DFT results

Crystal; Symmetry; Case; Theory; Remark; Result
Cs3Te2S; #189; -; r2SCAN+rVV10; -; average electron effective mass 0.31 m_0
La8FeNi2; #12; -; r2SCAN; metallic, and in good metals electrons carry most of the heat; "bulk modulus divided by modulus of rigidity 2.35; longitudinal wave velocity 2.55 km s⁻¹; vt 1.33 km s⁻¹; mean sound speed 1.49 km s⁻¹; Debye temp. 140 K; κ_min 0.29 W/m·K"
TaGaP; #129; on the lattice of TaSiP; r2SCAN; -; "nearest-neighbor distance averaged over all atoms 2.518 Å; Ga-site bond length averaged over the 8 nearest neighbours 2.584 Å"
Zr2Si2SeS; P4mm; -; r2SCAN; -; "4d-projected local density of states at the Fermi level per eV per zirconium atom 0.19; 3p-projected local density of states at the Fermi level per eV per silicon atom 0.042; 4p-projected local density of states at the Fermi level per eV per selenium atom 0.032; 3p-projected local density of states at the Fermi level per eV per sulfur atom 0.040"
Sr3Pd4As4; #71; -; r2SCAN; -; density of states at the Fermi level 0.49 per eV per atom
amorphous InGaZnO4; -; Sn on Zn's site, mean over sites; HSE06; "this method missed its lab check; a learned potential made the glass"; "vertical transition level (0 → +1) relative to the valence band maximum 1.19 eV; vertical trap depth below the conduction band edge for q = 0 → +1 1.48 eV"
Sr2AgAuAs2; #187; -; r2SCAN+rVV10; -; "imaginary part of the interband dielectric function at 0.5 eV 6.1; imaginary part of the interband dielectric function at 0.75 eV 8.0; imaginary part of the interband dielectric function at 1 eV 6.1; imaginary part of the interband dielectric function at 1.25 eV 5.7; imaginary part of the interband dielectric function at 1.5 eV 5.7; imaginary part of the interband dielectric function at 2 eV 5.2"
B6C; #166; -; r2SCAN; -; "single-crystal elastic constant C11 588 GPa; single-crystal elastic constant C12 115 GPa; single-crystal elastic constant C13 50.1 GPa; single-crystal elastic constant C33 424 GPa; single-crystal elastic constant C44 108 GPa; single-crystal elastic constant C14 1.8 GPa"
KIO4; #88; point defect V_K; r2SCAN with HSE06 band edges; further charges may be stable; "unpaired-spin count for q = 0 1; unpaired-spin count for q = -1 0.00"
TmTa5B12; #71; -; r2SCAN; 4f levels left out; calculated band gap 0.00 eV
Tl2MnTeO6; #163; -; r2SCAN+U+rVV10; -; "distance between the nearest manganese and oxygen atoms 1.91 Å; distance between the nearest tellurium and oxygen atoms 1.93 Å; distance between the nearest thallium and oxygen atoms 2.49 Å"
Ta2Mo3; #123; -; MACE-MPA-0 (machine-learned potential); -; "second-order elastic constant C44 62.56 GPa; Poisson's ratio (Voigt–Reuss–Hill average) 0.357; longitudinal sound velocity vl (polycrystalline) 5.590 km s⁻¹; speed of sound (shear waves, polycrystal) 2.637 km s⁻¹; elastic-constant Debye temperature TD 346.2 K"
Sr2Cu2In3; #12; -; r2SCAN; -; "volume-specific absorption cross-section σ_abs/V of a small sphere in H₂O (400–700 nm) 20 μm²/μm³; volume-specific absorption cross-section σ_abs/V of a small sphere in H₂O (700–1350 nm) 4.7 μm²/μm³"
Tl3U3HfS8; #166; -; r2SCAN+rVV10; -; magnitude of the U spin magnetic moment with spin-orbit coupling 2.27 μB
Sr2PdPtAg2Ge4; #21; -; HSE06; -; "density of states within about 0.4 eV of the Fermi energy 0.361 states/eV per atom; Hill-averaged shear modulus GH 34.30 GPa; E_VRH 89.94 GPa; maximum zone-centre phonon frequency ω_max of the modelled cell 206.3 cm⁻¹; energy of mixing ΔE_mix (reference states: SrPdAgGe2 and SrPtAgGe2, both in space group I-4m2) -2.888 meV atom⁻¹; Poisson's ratio (Voigt–Reuss–Hill average) 0.311"
RhCu; R-3m; -; r2SCAN + spin-orbit coupling; -; μ₀M_spin 0.19 T
LaPdSn (10-10) surface; #189; outermost layer La, subsurface Pd; r2SCAN; -; outward displacement of the outermost La atoms relative to the slab centre -0.18 Å
HfZr2Ni4Bi4; #42; point defect V_Bi^0 (4-fold site), 33-atom cell, from the pure elements; r2SCAN; -; defect formation enthalpy ΔHf 4.42 eV
SiSe2; #122; -; r2SCAN; -; incompressibility 25 GPa
Ti(AsO4)F; C2/c; at 600 K; r2SCAN; -; "median MFP of heat-carrying phonons 5.1 nm; median group velocity of heat-carrying phonons 3.0 km s⁻¹; median phonon scattering time for heat-carrying modes 1.9 ps"
Zr2Ag4Zn3; #69; -; r2SCAN; -; formation energy -0.20 eV per atom
CaTi4O8; #12; -; r2SCAN+U; -; average electron effective mass 2.10 m_0
Mo4AgGeC2; #187; -; LDA; -; calculated band gap 0.00 eV
ZrRh4Zn2In; #123; -; r2SCAN; -; "shear modulus G 75.8 GPa; Young's modulus of elasticity 200 GPa; Poisson coefficient 0.32; D_calc 10.3 g cm⁻³; bulk modulus 186 GPa; universal anisotropy 0.26"
LaPtAl (001) surface; #62; 15.6 Å film; r2SCAN; -; density of states within about 0.2 eV of the Fermi energy 0.681 states/eV per atom
Li5Zr3S8; #166; -; r2SCAN; -; "imaginary part of the interband dielectric function at 0.5 eV 0.81; imaginary part of the interband dielectric function at 0.75 eV 0.16; imaginary part of the interband dielectric function at 1 eV 0.08; imaginary part of the interband dielectric function at 1.25 eV 0.95; imaginary part of the interband dielectric function at 1.5 eV 0.35; imaginary part of the interband dielectric function at 2 eV 0.91"
BaHfAs2O8; #164; on the lattice of BaHfP2O8; AM05; doubtful; directional harmonic mean hole mass ⟨1/mh*⟩⁻¹ 2.286 m_0
CuO; #64; +1% uniaxial strain along [100]; MACE-MPA-0 (machine-learned potential); doubtful: it relaxed to a cell whose proportions differ from the given one's by over 8%; "total energy per atom referenced to zero strain 0.922 meV atom⁻¹; uniaxial normal stress (compression negative) 2.615 GPa"
C5H5BClNO2; #14; -; HSE06; -; calculated band gap 4.92 eV
Na3H2At; I4/mmm; -2% biaxial strain in the (001) plane; PBEsol; -; "wavenumber of the lowest-lying optical phonon at the Brillouin zone centre (negative if imaginary) 59.55 cm⁻¹; orientationally averaged electronic relative permittivity εr,∞ 3.872; polarization-averaged long-wavelength refractive index 1.968; birefringence Δn (ne − no) 0.020"
AgTaMoO6; #163; -; r2SCAN; -; mean atomic volume 13.0 A^3/atom
La2AgSi3 (11-20) surface; #187; 4.2 Å film; r2SCAN+SOC; -; density of states within about 0.2 eV of the Fermi energy 0.476 states/eV per atom